formula & space group & system & functional & remark & formation enthalpy [eV/atom] \\
\hline
Ac$_{2}$O$_{2}$(O$_{2}$) & C2/m, #12 & - & r2SCAN & - & -3.09 \\
Zr$_{0.25}$Y$_{0.75}$B$_{12}$ & Fm$\bar{3}$m, #225 & randomly mixed alloy & r2SCAN & - & -0.26 \\
Sc$_{2}$CuSi$_{2}$ & C2/m, #12 & - & r2SCAN & - & -0.74 \\
Ba$_{3}$Yb$_{2}$Co$_{2}$N$_{4}$ & Pccn, #56 & - & r2SCAN & - & -0.75 \\
VHBrCl$_{6}$ & P1, #1 & - & r²SCAN+rVV10 & - & -0.94 \\
PdAg4Sn & C2/m & - & MACE-MPA-0 (machine-learned potential) & - & -0.10 \\
VPt & P4/mmm, #123 & - & optB86b-vdW & - & -0.57 \\
La$_{3}$AgGa$_{3}$ & C2/m, #12 & - & r2SCAN & - & -0.61 \\
Hg$_{2}$Zn$_{5}$S$_{7}$ & R3m, #160 & - & MS1 & doubtful: it includes the strain energy of another functional's geometry & -0.57 \\
MgSiP0.5As1.5 & I-42d & random alloy & r2SCAN & - & -0.45 \\
Ca$_{2}$Pt$_{4}$AgSb$_{3}$ & P$\bar{4}$m2, #115 & - & MS1 & doubtful: it includes the strain energy of another functional's geometry & -0.72 \\
Ni$_{2}$Ge$_{3}$ & C2/c, #15 & - & PET-OMat-S (machine-learned potential) & - & -0.14 \\
Li3Ta2NbO9 & Cmmm & - & PBEsol & - & -2.57 \\
CdHgAs$_{2}$P$_{2}$ & C222, #21 & (2,2) superlattice & PBEsol & - & 0.00 \\
K$_{2}$HgSnSe$_{4}$ & I$\bar{4}$2m, #121 & - & r²SCAN+rVV10 & - & -0.88 \\
ordered Ta$_{0.5}$Nb$_{0.5}$Mo & P4/mmm, #123 & - & rMS-RPBEl & - & -0.16 \\